First-principles data

Ti$_{3}$GeO$_{8}$ [Pm], -1% uniaxial strain along [010]
functional: GGA-PBEsol
remark: doubtful
hole eff. mass (directional harmonic avg.): 6.212 m_e